{"formula": "CdSbO2F", "sg": "P21/m, monoclinic", "xc": "r2SCAN+rVV10", "valence-band separation E_v1 − E_v2 [eV]": 1.39}
{"formula": "Rb2KPbBr6", "sg": "P21/c", "xc": "r2SCAN+rVV10", "d_NN(Pb–Br) [angstrom]": 2.85, "d_NN(K–Br) [angstrom]": 3.15, "d_NN(Rb–Br) [angstrom]": 3.40}
{"formula": "AlZn2Pd3", "sg": "Cmmm, orthorhombic", "xc": "r²SCAN", "average volume per atom [Å³/atom]": 14.0}
{"formula": "Co2GdSi2", "sg": "I4/mmm, tetragonal", "xc": "r²SCAN", "G [GPa]": 106, "Young's modulus [GPa]": 257, "Poisson ratio": 0.22, "mass per unit volume [g/cm^3]": 7.53, "bulk modulus [GPa]": 151, "universal anisotropy index (5G_V/G_R + K_V/K_R − 6)": 0.26}
{"formula": "SnCs2Br5Cl", "sg": "I4mm, tetragonal", "xc": "r2SCAN+rVV10", "V_zz at the Cl nucleus [×10²¹ V/m²]": 16.6, "quadrupole asymmetry parameter for chlorine": 0.00, "modulus of the chlorine nuclear quadrupole coupling e²Qq/h [MHz]": 32.8, "Cl NQR frequency ν_NQR (highest line) [MHz]": 16.4}
{"formula": "DyPmNa2Te4", "sg": "P2/m, monoclinic", "xc": "r2SCAN+rVV10", "density-of-states mass of conduction electrons [m_0]": 0.99, "conduction band effective density of states N_c at room temperature [per cm³]": 2.5e+19, "ΔE to next CB [eV]": 0.02, "hole mass [m_0]": 0.54, "DOS effective mass m*_DOS (holes) [m_0]": 0.99, "valence-band effective DOS at room temperature [per cm³]": 2.5e+19}
{"formula": "Ba2GeS4", "sg": "Pnma", "case": "Fe on Ge's site, in the growth that favours it most", "xc": "r2SCAN+rVV10 with HSE06 band edges", "remark": "The perfect crystal gains by a distortion that a defect or a carrier set off in another calculation, so it is probably unstable at 0 K, and these numbers are for the undistorted form", "ΔE_f(q = -4) with the Fermi energy at the VBM [eV]": 11.67}
{"formula": "Ti2SbSe6", "sg": "C2/m", "xc": "r2SCAN+rVV10", "density of states at the Fermi level [per eV per atom]": 0.24}
{"formula": "Al2Ga2InAs5", "sg": "Imm2, orthorhombic", "xc": "GGA-PBEsol", "calculated smallest valence-to-conduction band gap at the same k-point [eV]": 0.647}
{"formula": "PbCa2SrBr8", "sg": "P2/m, monoclinic", "xc": "r2SCAN+rVV10", "avg. Bader charge (Sr) [e]": 1.60, "avg. Bader charge (Ca) [e]": 1.58, "avg. Bader charge (Pb) [e]": 1.23, "avg. Bader charge (Br) [e]": -0.75}
{"formula": "ZrCeBa2S6", "sg": "P21/c, monoclinic", "xc": "r2SCAN+rVV10", "V_zz at the Ba nucleus [×10²¹ V/m²]": -4.13, "quadrupole asymmetry parameter for barium": 0.67, "modulus of the barium nuclear quadrupole coupling e²Qq/h [MHz]": 23.6, "Ba NQR frequency ν_NQR (highest line) [MHz]": 12.6, "V_zz at the Ce nucleus [×10²¹ V/m²]": 1.53, "quadrupole asymmetry parameter for cerium": 0.38}
{"formula": "NiRhNbO6", "sg": "P42nm", "xc": "r2SCAN+U", "n(O 2p) per atom summed over filled states": 4.9, "VBM-referenced center of mass of the occupied O 2p partial DOS [eV]": -3.28}
{"formula": "PdZnBr6", "sg": "C2/m, monoclinic", "xc": "r2SCAN+rVV10", "convex hull distance ΔE_hull [meV per atom]": 64, "cohesive energy per atom [eV/atom]": 2.37, "mass per unit volume [g/cm^3]": 4.38}
{"formula": "spinel MgY2S4", "case": "mobile electrons", "xc": "HSE06 + spin-orbit coupling", "peak τ-scaled power factor σS²/τ at room temperature [×10¹⁰ W/(m K² s)]": 2.6, "peak τ-scaled power factor σS²/τ at 600 K [×10¹⁰ W/(m K² s)]": 9.2, "peak τ-scaled power factor σS²/τ at 900 K [×10¹⁰ W/(m K² s)]": 22}
{"formula": "Al8Cu4Nd", "sg": "I4/mmm, tetragonal", "case": "(110) slab, terminated by 2 Al, with 2 Al and 2 Cu beneath and, on the other side, NdCu2-terminated, with 2 Al beneath", "xc": "r²SCAN", "average surface energy [J/m^2]": 1.41, "tensile surface stress averaged over both faces and all in-plane directions [N/m]": 1.8}
{"formula": "ordered GaTe0.125Se0.875", "sg": "P3m1, trigonal", "case": "uniaxial [11-20] strain of +1.5%", "xc": "r2SCAN+D3(BJ)", "mean transverse strain ε_trans [%]": -0.355}
{"formula": "ZnRh4Zr2Sc", "sg": "R-3m, rhombohedral", "case": "(11-20) slab, slab thickness = 6.7 Å", "xc": "GGA-PBEsol", "surface formation energy [J/m^2]": 1.84}
{"formula": "ReVCr22O72", "sg": "Pm, monoclinic", "xc": "HSE", "calculated band gap [eV]": 2.01}
{"formula": "α-aluminum oxide", "case": "pair made of C at the O position and N at the O position (C(O)–N(O))", "xc": "PBE0", "pair binding energy ((C(O)-N(O))⁰ formed from C(O)⁰ + N(O)⁰, positive if bound) [eV]": 2.22}
{"formula": "FeLa2BaS5", "sg": "I4/mcm, tetragonal", "case": "neutral La vacancy (V(La)), relative to the pure elements, supercell of 36 atoms", "xc": "r2SCAN+rVV10", "formation enthalpy [eV]": 5.75}
{"formula": "Ga2Mg8Ge", "sg": "C2/m, monoclinic", "xc": "r²SCAN", "K_0 [GPa]": 46}
{"formula": "ZnFeSc2C", "sg": "P4/mmm, tetragonal", "xc": "r²SCAN", "d_NN(Fe–C) [angstrom]": 1.84, "d_NN(Sc–C) [angstrom]": 2.28, "d_NN(Sc–Zn) [angstrom]": 2.93}
{"formula": "Cu4Pt", "sg": "I4/m, tetragonal", "case": "(110) slab", "xc": "r²SCAN", "WF [eV]": 4.41}
{"formula": "calcium stannate (CaSnO3)", "sg": "R-3c, rhombohedral", "case": "recoil-free γ-ray resonance absorption by tin-119", "xc": "r²SCAN", "Sn isomer shift δ (vs. CaSnO3 or SnO2) [mm/s]": 0.02, "Mössbauer quadrupole splitting of tin [mm/s]": -0.16, "V_zz at the Sn nucleus [×10²¹ V/m²]": 1.95, "quadrupole asymmetry parameter for tin": 0.00}
{"formula": "InAgCa", "sg": "Pnma, orthorhombic", "xc": "r²SCAN", "V_zz at the In nucleus [×10²¹ V/m²]": -7.56, "quadrupole asymmetry parameter for indium": 0.94, "modulus of the indium nuclear quadrupole coupling e²Qq/h [MHz]": 141, "In NQR frequency ν_NQR (highest line) [MHz]": 21.8}
{"formula": "Be4KP3", "sg": "P4/mmm, tetragonal", "xc": "ensemble Monte Carlo (on r2SCAN's valleys corrected by HSE06)", "drift velocity of electrons in an electric field of 100 kV/cm [10⁷ cm/s]": 1.11}
{"formula": "Ca2LaZn2", "sg": "P4/mbm", "xc": "r²SCAN", "reflectivity at 450 nm [%]": 50, "reflectivity at 550 nm [%]": 61, "reflectivity at 633 nm [%]": 64, "reflectivity at 650 nm [%]": 63}
{"formula": "Fe6Si2B", "sg": "P-62m", "xc": "r²SCAN", "rms vibrational amplitude of iron along a single axis at T = 298 K [angstrom]": 0.067, "rms vibrational amplitude of silicon along a single axis at T = 298 K [angstrom]": 0.068, "rms vibrational amplitude of boron along a single axis at T = 298 K [angstrom]": 0.079}
{"formula": "NiCo2Fe", "sg": "P4/mmm, tetragonal", "xc": "r²SCAN", "avg. Bader charge (Fe) [e]": 0.37, "avg. Bader charge (Co) [e]": -0.03, "avg. Bader charge (Ni) [e]": -0.31}
{"formula": "LaNdS2F2", "sg": "P4mm", "xc": "r2SCAN shifted to the HSE06 gap", "remark": "4f levels left out", "calculated optical absorption onset relative to E_g [eV]": 0.62, "direct absorption edge (α = 10 μm⁻¹) [eV]": 4.33, "direct contribution to the absorption coefficient at 589 nm [per μm]": 0.00, "photovoltaic efficiency limit of a 0.5 μm film from direct optical transitions [%]": 6.8}
{"formula": "Fm-3m Au(111) on R-3c IrF3(0001)", "xc": "r2SCAN+rVV10 with HSE06 band edges", "remark": "this method failed a lab check: a barrier's change between two metals on one substrate", "E_c − E_F at the interface [eV]": 2.29, "E_F − E_v at the interface [eV]": 0.943}
{"formula": "InAuHo", "sg": "P-62m, hexagonal", "xc": "r²SCAN", "bare Drude plasma energy [eV]": 3.47, "lowest of the three principal unscreened plasma energies [eV]": 1.75, "lowest bulk plasmon energy [eV]": 12.66, "fraction of incident sunlight absorbed by an opaque specimen [%]": 42, "VLT (10 nm film) [%]": 23, "energy width ΔE of the hyperbolic window [eV]": 0.31}